{"formula": "Y2Rh2ZnAl", "sg": "Ibam", "xc": "r2SCAN", "volume of the unit cell [Å³]": 462.2, "number of formula units Z": 4}
{"formula": "pyrochlore Cd2Ta2O7", "xc": "PBEsol", "conventional cell volume [Å³]": 1117, "number of formula units Z": 8}
{"formula": "KI2", "sg": "C2/m", "xc": "HSE06", "volume of the conventional unit cell (12 atoms) [Å³]": 607.1}
{"formula": "SrReN3", "sg": "Pbcm", "xc": "r²SCAN+rVV10", "unit-cell volume (Z = 4) [Å³]": 307.8}
{"formula": "Ga3AlP2NAs", "sg": "Pm", "xc": "GFN1-xTB (tight binding)", "cell volume [Å³]": 159.7, "number of formula units Z": 1}
{"formula": "VNbO4", "sg": "Pmma", "xc": "r2SCAN", "volume of the unit cell [Å³]": 214.7, "number of formula units Z": 2}
{"formula": "Nb5Fe", "sg": "P4/mmm", "xc": "PBEsol", "unit cell volume (Z = 1) [Å³]": 97.82, "volume per atom [Å³]": 16.30}
{"formula": "Mg2Sn2GeO8", "sg": "C2/m", "xc": "r²SCAN+rVV10", "unit cell volume (Z = 2) [Å³]": 299.7, "volume per atom [Å³]": 11.53}